With r2SCAN, we obtain for GaSrH5 in Pnma, #62 (at 300 K) an a-axis κph within one 100 nm crystallite of 1.3 W/mK and a lattice contribution to the thermal conductivity along c within one grain of size 100 nm of 1.3 W/mK.
Calculations on Bi3Ba4KO in I4/mcm, #140 (at 300 K) with r2SCAN+rVV10 yield an a-axis κph within one 100 nm crystallite of 0.74 W/mK, an intragranular κ_lat along the b axis (grain size 100 nm) of 0.74 W/mK and a lattice contribution to the thermal conductivity along c within one grain of size 100 nm of 0.75 W/mK.
With r2SCAN, we obtain for Mo2BaTeO9 in P21, #4 (at 300 K) an a-axis κph within one 100 nm crystallite of 1.0 W/mK, an intragranular κ_lat along the b axis (grain size 100 nm) of 1.0 W/mK and a lattice contribution to the thermal conductivity along c within one grain of size 100 nm of 0.76 W/mK.
Calculations on ordered SrAgSb0.5P0.5 in P-6m2, #187 (at 300 K) with r2SCAN+rVV10 yield an a-axis κph within one 100 nm crystallite of 1.4 W/mK, an intragranular κ_lat along the b axis (grain size 100 nm) of 1.4 W/mK and a lattice contribution to the thermal conductivity along c within one grain of size 100 nm of 0.77 W/mK.